CsCl-type CoSi in Pm-3m
functional: SevenNet-l3i5 (machine-learned potential)
unit-cell volume: 21.56 Å³
number of atoms in the cell: 2

Ni₇Be in Fm-3m
functional: r2SCAN meta-GGA
volume of the unit cell (Z = 4): 325.8 Å³

MnCo2PdN in P4/mmm
functional: r2SCAN meta-GGA
volume of the unit cell (Z = 1): 56.90 Å³

TaMoS in P4/nmm
functional: r²SCAN+rVV10
conventional cell volume: 99.06 Å³
number of atoms in the cell: 6

ZnSiF6 in R-3
functional: r2SCAN meta-GGA
conventional cell volume (hexagonal axes): 266.9 Å³
number of atoms in the cell: 24

PbHg₂S₃ in Cc
functional: GGA-PBEsol
unit cell volume (24 atoms): 647.5 Å³

Sr₂LaV₂O₇ in P2₁/m
functional: r2SCAN meta-GGA
cell volume V: 605.3 Å³
number of formula units Z: 4

SrAl₂H₂ in P-3m1
functional: r2SCAN meta-GGA
volume of the unit cell (5 atoms): 84.40 Å³

LiLa₂NiO₅ in Ima2
functional: r2SCAN meta-GGA
cell volume (36 atoms): 461.2 Å³

CsAg2F6 in I422
functional: r2SCAN meta-GGA
cell volume (Z = 2): 321.5 Å³

Sn3N4 in P31c
functional: PET-OMat-S+D3(BJ) (machine-learned potential)
volume of the unit cell (28 atoms): 476.8 Å³

Sn₂MnTe₂F₂ in P-4m2
functional: SevenNet-l3i5 (machine-learned potential)
unit cell volume: 165.4 Å³
number of formula units Z: 1

Heusler Ni₂NbGa in Fm-3m
functional: MS2
cell volume V: 207.4 Å³
number of atoms in the cell: 16

NbMoPtAl₅ in Pmm2
functional: HSE06 hybrid DFT
conventional cell volume (8 atoms): 121.8 Å³

europium(II) orthosilicate in P2₁/c
functional: r2SCAN meta-GGA
unit-cell volume: 387.2 Å³
number of atoms in the cell: 28
volume per atom: 13.83 Å³

V3Cr3RhGa in R3
functional: GGA-PBEsol
unit cell volume (hexagonal axes): 301.3 Å³
number of formula units Z: 3

LaSn in I4₁/amd
functional: GGA-PBE
unit cell volume (16 atoms): 518.4 Å³

B2 MgLi in Pm-3m
functional: r2SCAN meta-GGA
cell volume (Z = 1): 40.31 Å³

Cd₃BeTe₄ in R3m
functional: GGA-PBEsol
cell volume (hexagonal axes): 748.6 Å³
number of atoms in the cell: 24

ordered Zr₀.₅Ti₀.₅N in C2/m
functional: HISS
volume of the conventional unit cell (8 atoms): 84.12 Å³
volume per atom: 10.51 Å³

In4AlP3Sb2 in Cm
functional: DFT-LDA
unit cell volume: 544.1 Å³
number of formula units Z: 2

KGdTe₂ in R-3m
functional: GGA-PBE
volume of the unit cell (hexagonal axes, Z = 3): 442.3 Å³
volume per atom: 36.86 Å³

Tl₁₄Fe₂O₉ in P3
functional: PBE+U
cell volume: 590.5 Å³
number of atoms in the cell: 25
volume per atom: 23.62 Å³

Ga2PBr in P-6m2
functional: rev-vdW-DF2
cell volume: 237.2 Å³
number of formula units Z: 2